First-principles data

RuNi3Cu2 (space group P3m1) / PET-OMat-S (machine-learned potential) / unit-cell volume 70.59 Å³ / number of formula units Z 1
Cs4NaHg3F12 (space group Im-3m) / r2SCAN / unit-cell volume 751.2 Å³ / number of atoms in the cell 40
iron (Fe) (space group Fm-3m) / PET-OMat-S (machine-learned potential) / unit-cell volume 41.30 Å³ / number of atoms in the cell 4
zinc sulfide (ZnS) (space group R-3m) / r2SCAN+rVV10 / unit-cell volume (hexagonal axes, Z = 6) 240.7 Å³
MgZn8 (space group I4/mmm) / PBEsol / unit-cell volume 264.9 Å³ / number of atoms in the cell 18
Ba2IrO4 (space group P2/m) / PBEsol / unit-cell volume (7 atoms) 131.1 Å³ / volume per atom 18.73 Å³
ZrTiNbN3 (space group Imm2) / PBEsol / unit-cell volume (Z = 2) 126.8 Å³
WMoS4 (space group Pmmn) / PBE+D3(BJ) / unit-cell volume (12 atoms) 208.2 Å³ / volume per atom 17.35 Å³